First-principles data

At the DFT-r2SCAN level, the (001) surface of Zr7Mn2Ru2AlO2 (space group Imm2) shows a surface energy of 1.99 J/m².
At the r2SCAN+U level, orthorhombic Ca1 Co1 O10 Si4 (space group Ccce, No. 68) (at 300 K) shows a median speed (heat carriers along the best direction) of 1.7 km/s.
According to r2SCAN+rVV10, monoclinic Ba2 Bi1 Pd6 Sb1 (space group C2/m, No. 12) has a permittivity at 633 nm (ε1) of -0.46 and a permittivity at 633 nm (ε2) of 15.
According to r2SCAN with hybrid band edges, the interface between a-Zn₀.₇Hf₀.₃O₁.₃ and 4H-SiC (remark: a learned potential made the glass; this method failed a lab check: barrier for electrons) has an electron barrier of -0.651 eV.
According to PET-MAD-S 1.6 (machine-learned potential), a neutral C vacancy in Y6C2N (space group C2/m) (36-atom cell, from the pure elements) has a formation energy of 2.21 eV.
At the DFT-r2SCAN level, orthorhombic Au3 Hf1 (space group Pmmn, No. 59) shows a shear modulus of 52.5 GPa, a Young's modulus of 143 GPa, a Poisson ratio of 0.36, a density of 17.8 g/cm³, a hydrostatic bulk modulus of 167 GPa and a universal anisotropy index of 0.43.
At the WC level, hexagonal Co5 Ir1 (space group P-62m, No. 189) shows a density of states within about 0.2 eV of the Fermi level of 1.178 states/eV per atom, a spin polarisation near the Fermi level of -15.02 % and a largest spin moment on one atom of 1.727 μB.
At the r2SCAN+rVV10 level, tetragonal barium titanate (110) with a cubic zinc gallate (100) overlayer, lattice match 3 shows a shortest distance across of 1.94 Å and an interface dipole of 2.45 eV.